- chalcopyrite copper aluminum disulfide: r²SCAN+rVV10 rigidity modulus 38 GPa, Young's modulus 100 GPa
- Rb2U2O7 (rubidium diuranate) [No. 14]: r2SCAN rigidity modulus 34.6 GPa, Young's modulus 88.1 GPa, Poisson's coefficient ν 0.27, theoretical density 6.41 g/cc, bulk modulus (K) 58.8 GPa, elastic anisotropy (universal index) 1.0
- Sc7Ir2Te2 [Imm2]: r2SCAN rigidity modulus 35.4 GPa, Young's modulus 93.4 GPa, Poisson's coefficient ν 0.32, theoretical density 6.53 g/cc, bulk modulus (K) 84.3 GPa, elastic anisotropy (universal index) 0.44
- CsLiCo2Si4O10F2 [No. 12]: r²SCAN+U+rVV10 rigidity modulus 46 GPa, Young's modulus 113 GPa
- TiTa2Fe4IrSn3 [No. 119]: PBEsol rigidity modulus 85 GPa, Young's modulus 221 GPa
- C24H26Cd2N4O10 [No. 2]: r²SCAN+rVV10 rigidity modulus 8.5 GPa, Young's modulus 22.4 GPa, Poisson's coefficient ν 0.32, theoretical density 2.03 g/cc, bulk modulus (K) 15.1 GPa, elastic anisotropy (universal index) 8.6
- ZnGa8V7O24 [No. 164]: r²SCAN+U rigidity modulus 76 GPa, Young's modulus 204 GPa
- Ir2B3 [No. 194]: r2SCAN rigidity modulus 111 GPa, Young's modulus 297 GPa, Poisson's coefficient ν 0.34, theoretical density 13.6 g/cc, bulk modulus (K) 288 GPa, elastic anisotropy (universal index) 1.4